First-principles data

Ag₉Pt (space group P4/mmm)
functional: r2SCAN
minimum optical phonon frequency ω_min at the Γ point (imaginary modes negative): 30.32 1/cm

CaCu₂GaGe (space group I4mm)
functional: PBEsol
minimum optical phonon frequency ω_min at the Γ point (imaginary modes negative): 45.98 1/cm
basal-plane ρ_e-ph at 300 K: 22.59 micro-ohm cm
phonon resistivity ρ_ph parallel to c at T = 300 K: 14.37 micro-ohm cm
electron-phonon interaction constant lambda: 0.601
electron mean free path at 300 K: 5.981 nm

ordered AlP₀.₂Sb₀.₈ (space group I4̄), (001) in-plane biaxial strain of -2.4%
functional: r2SCAN
minimum optical phonon frequency ω_min at the Γ point (imaginary modes negative): 86.93 1/cm
Tr(κ_L)/3 at 300 K: 33.33 W m⁻¹ K⁻¹
phonon thermal conductivity κ_ph in the plane normal to c at 300 K: 32.48 W m⁻¹ K⁻¹
lattice thermal conductivity in the c direction at 300 K: 35.03 W m⁻¹ K⁻¹
isotopically pure lattice thermal conductivity κ_pure at 300 K, averaged over x, y and z: 34.01 W m⁻¹ K⁻¹

C₈H₆Br₂N₂ (space group Pca2₁)
functional: rVV10
minimum optical phonon frequency ω_min at the Γ point (imaginary modes negative): 22.24 1/cm

InAl4NAs4 (space group Imm2)
functional: MACE-MPA-0 (machine-learned potential)
minimum optical phonon frequency ω_min at the Γ point (imaginary modes negative): 45.17 1/cm

WPtCd (space group P4/nmm), +3% biaxial strain parallel to (001), zero out-of-plane strain
functional: MACE-MPA-0 (machine-learned potential)
minimum optical phonon frequency ω_min at the Γ point (imaginary modes negative): -37.25 1/cm

GdSH (space group P6₃/mmc)
functional: HSE06
minimum optical phonon frequency ω_min at the Γ point (imaginary modes negative): 95.13 1/cm

ZnHg₄SeTe₄ (space group Imm2)
functional: PET-OMAD-S (machine-learned potential)
minimum optical phonon frequency ω_min at the Γ point (imaginary modes negative): 12.17 1/cm

Ge₆SiC (space group P3m1), (0001) in-plane biaxial strain of +1.5%
functional: PBEsol
minimum optical phonon frequency ω_min at the Γ point (imaginary modes negative): 50.92 1/cm

Sc₂AgGa₂ (space group P4/mbm)
functional: PBEsol
minimum optical phonon frequency ω_min at the Γ point (imaginary modes negative): 61.59 1/cm

Fe₃Si (space group Fm3̄m), ε_[001] = -0.8%, uniaxial
functional: HSE06
remark: doubtful
minimum optical phonon frequency ω_min at the Γ point (imaginary modes negative): -173.9 1/cm

HfNbTi2O8 (space group Cmmm)
functional: SevenNet-l3i5 (machine-learned potential)
minimum optical phonon frequency ω_min at the Γ point (imaginary modes negative): 76.75 1/cm

W3Te4 (space group P63/m), +1.5% uniaxial strain along [1-100]
functional: PBEsol
minimum optical phonon frequency ω_min at the Γ point (imaginary modes negative): 50.12 1/cm

GaTaO4 (space group F-43m), on the lattice of GaVO4
functional: r2SCAN+D3(BJ)
minimum optical phonon frequency ω_min at the Γ point (imaginary modes negative): -221.4 1/cm
mean clamped-ion dielectric constant: 2.243
orientationally averaged refractive index in the long-wavelength limit: 1.498
birefringence Δn (n_e − n_o): 0.000

SrPdF₆ (space group Fm3̄m), (001) in-plane biaxial strain of +1%
functional: r2SCAN
minimum optical phonon frequency ω_min at the Γ point (imaginary modes negative): -26.96 1/cm
mean clamped-ion dielectric constant: 2.151
orientationally averaged refractive index in the long-wavelength limit: 1.467
birefringence Δn (n_e − n_o): 0.001

Sc₃Ru₂Al (space group P4/mmm)
functional: r2SCAN
minimum optical phonon frequency ω_min at the Γ point (imaginary modes negative): 112.7 1/cm